DFT results

1. Sr5CaTe6 in C2/m: r2SCAN+rVV10 energy of formation -2.0 eV per atom
2. YGaI2Cl2 in P-1, +1% equibiaxial strain in (001): rVV10 theoretical band gap 1.7 eV
3. WMoSn in I4/mmm: r²SCAN mean interband ε2 from 800 to 2500 nm 15
4. Pd2AuGa4 in C2/m: r²SCAN states at the Fermi level per eV per atom of its element (Pd 4d) 0.17, states at the Fermi level per eV per atom of its element (Au 5d) 0.072, states at the Fermi level per eV per atom of its element (Ga 4s) 0.077, states at the Fermi level per eV per atom of its element (Ga 4p) 0.35
5. KBeP in C2/m: r²SCAN electrons per atom (filled shells, K 3p) 6.0, band centre from the valence band top (filled shells, K 3p) -14.25 eV, electrons per atom (filled shells, P 3p) 4.1, band centre from the valence band top (filled shells, P 3p) -1.80 eV
6. Pd6PtBi in P4/mmm: r²SCAN resistivity times mean free path along worst axis 12.4 ×10⁻¹⁶ Ω m²
7. PbHgS in Cmme: r2SCAN+rVV10, for the best-conducting or the mean polarisation (remark: above a zero of ε1 at 1.15 eV that is too damped to count) energy of the lowest plasmon for the best-conducting or the mean polarisation 12.01 eV
8. RhF4 in Fdd2: r²SCAN mean on site force constant (Rh) 667 N/m, mean on site force constant (F) 166 N/m
9. InSe/GeBi2Te4 heterobilayer: r2SCAN+rVV10 binding energy 12.85 meV/Å², spacing 3.588 Å
10. MgHf4Se8 in C2/m: HSE06 theoretical band gap 0.0 eV
11. MgZnC4N4S4 in I-4: LDA (remark: doubtful: it relaxed to a cell whose proportions differ from the given one's by over 8%) hole mass (harmonic mean over directions) 8.231 m_e
12. SrAlBi2 in P4/mmm: r²SCAN density 7.471 g/cm³, mean distance to the nearest neighbour 3.451 Å, lattice constant a 4.973 Å, lattice constant c 4.787 Å, mean distance from Al to its 12 nearest neighbours 3.473 Å
13. GaAl3As4 in P-43m: r²SCAN volume 23 Å³ per atom
14. Ba3Ag4Sn2 in C2/m: r²SCAN theoretical band gap 0.0 eV
15. BaLaTe4 in C2/m: r2SCAN+rVV10 energy of formation -1.5 eV per atom
16. NaErS2 in R-3m, H_i center: r2SCAN with HSE06 band edges (remark: 4f levels left out) transition level above valence band (+1/-1) 2.08 eV, transition level below conduction band (+1/-1) 1.17 eV